{"compound": "TmNiO3", "space_group": "Pnma", "method": "r2SCAN+U", "energy above hull [meV/atom]": 0.0, "states at Fermi level [per eV per atom]": 0.13, "unenhanced Sommerfeld coefficient [mJ/(mol K²)]": 1.45, "density [g/cm³]": 8.90, "net moment without 4f moments [μB per formula unit]": 1}
{"compound": "MgZrPt₂Sb₂", "space_group": "I4̄2d", "method": "r2SCAN", "vibrational entropy (50 K) [J/(mol K)]": 22.2, "vibrational entropy (100 K) [J/(mol K)]": 73.8, "vibrational entropy (200 K) [J/(mol K)]": 156.6, "vibrational entropy (298 K) [J/(mol K)]": 212.4, "vibrational entropy (600 K) [J/(mol K)]": 313.8, "vibrational entropy (1000 K) [J/(mol K)]": 390.0}
{"compound": "Cu₃ZnF₈", "space_group": "P1", "method": "r2SCAN", "isochoric heat capacity (50 K) [J/(mol K)]": 62, "isochoric heat capacity (100 K) [J/(mol K)]": 137, "isochoric heat capacity (200 K) [J/(mol K)]": 221, "isochoric heat capacity (298 K) [J/(mol K)]": 256, "isochoric heat capacity (600 K) [J/(mol K)]": 287, "isochoric heat capacity (1000 K) [J/(mol K)]": 295}
{"compound": "Zr₃GaC₂", "space_group": "P6₃/mmc", "method": "r2SCAN", "energy above hull [meV/atom]": 0.0, "cohesive energy [eV/atom]": 6.77, "states at Fermi level [per eV per atom]": 0.24, "unenhanced Sommerfeld coefficient [mJ/(mol K²)]": 3.42, "density [g/cm³]": 6.46}
{"compound": "BaCaInGa", "space_group": "F4̄3m", "method": "r2SCAN", "energy above hull [meV/atom]": 125, "cohesive energy [eV/atom]": 2.77, "states at Fermi level [per eV per atom]": 0.43, "unenhanced Sommerfeld coefficient [mJ/(mol K²)]": 4.04, "density [g/cm³]": 4.76}
{"compound": "orthorhombic BaSi₂", "method": "r2SCAN", "isochoric heat capacity (50 K) [J/(mol K)]": 27.0, "isochoric heat capacity (100 K) [J/(mol K)]": 45.6, "isochoric heat capacity (200 K) [J/(mol K)]": 61.8, "isochoric heat capacity (298 K) [J/(mol K)]": 67.8, "isochoric heat capacity (600 K) [J/(mol K)]": 72.9, "isochoric heat capacity (1000 K) [J/(mol K)]": 74.1}
{"compound": "TiW", "space_group": "Cmmm", "method": "PBEsol", "lowest optical phonon at the zone centre (negative if imaginary) [cm⁻¹]": 153.4, "mean linear thermal expansion coefficient at 300 K [10⁻⁶/K]": 6.678, "mean Grüneisen parameter at 300 K": 1.625, "heat capacity at constant pressure at 300 K [J/(mol K)]": 49.14, "entropy at 298.15 K [J/(mol K)]": 65.90}
{"compound": "Sc₅Ni₂", "space_group": "C2/c", "method": "PET-OMat, by thermodynamic integration", "melting point by a universal potential [K]": 937, "heat of fusion by a universal potential [kJ/mol]": 61.6, "change of volume on melting by a universal potential [%]": 0.1}
{"compound": "Ba₂Ni₄Ga₃Si", "space_group": "P4̄m2", "method": "r2SCAN", "energy above hull [meV/atom]": 156, "cohesive energy [eV/atom]": 3.91, "states at Fermi level [per eV per atom]": 0.62, "unenhanced Sommerfeld coefficient [mJ/(mol K²)]": 14.5, "density [g/cm³]": 6.23}
{"compound": "TiSeTe", "space_group": "P63mc", "method": "PBEsol+DMFT", "electronic heat capacity coefficient γ [mJ/(mol K²)]": 4.284}
{"compound": "Y₈CuAl₃", "space_group": "P6₃mc", "method": "r2SCAN", "energy above hull [meV/atom]": 3, "cohesive energy [eV/atom]": 4.26, "states at Fermi level [per eV per atom]": 0.96, "unenhanced Sommerfeld coefficient [mJ/(mol K²)]": 27.2, "density [g/cm³]": 4.49}
{"compound": "Ge₂As₃Sb₂Te₃ glass", "method": "r2SCAN+rVV10", "remark": "a learned potential made the glass", "vibrational entropy at 300 K [k_B per atom]": 5.24, "zero-point energy [meV/atom]": 23.2}